Q: What does HSE06 with spin–orbit coupling give for La4N2Te2Se (space group C2/m, No. 12)?
A: The S (undoped, highest-σ direction, 600 K) is -791 μV K⁻¹, the S (undoped, highest-σ direction, 900 K) is -478 μV K⁻¹, the Seebeck coefficient α without doping (second most conductive axis, T = 600 K) is 1057 μV K⁻¹, the Seebeck coefficient α without doping (second most conductive axis, T = 900 K) is 757 μV K⁻¹, the intrinsic thermopower along the third most conductive direction at 600 K is 539 μV K⁻¹ and the intrinsic thermopower along the third most conductive direction at 900 K is 431 μV K⁻¹.

Q: What does DFT (r2SCAN) give for delta-NbH2?
A: The unscreened Drude plasma energy is 6.06 eV, the lowest volume plasmon energy Ep is 11.32 eV, the LSPR quality factor −ε′/ε″ (λ = 633 nm) is 0.03, the opaque-surface solar absorptance α_sol is 41 %, the luminous transmittance T_lum for a 10 nm thin film is 29 % and the absorptive part ε2 of the interband dielectric function averaged from 800 to 2500 nm is 19.

Q: What does DFT (r2SCAN) give for Au4Sr2Ba (space group Immm, No. 71)?
A: The reflectivity (450 nm) is 43 %, the reflectivity (550 nm) is 46 %, the reflectivity (633 nm) is 45 % and the reflectivity (650 nm) is 46 %.

Q: What does r²SCAN+rVV10 give for SnMg3Cs2As4 (space group Cm, No. 8)?
A: The elastic stiffness constant C11 is 59.4 GPa, the elastic stiffness constant C12 is 21.8 GPa, the elastic stiffness constant C13 is 13.5 GPa, the elastic stiffness constant C22 is 70.5 GPa, the elastic stiffness constant C23 is 19.1 GPa and the elastic stiffness constant C33 is 73.0 GPa.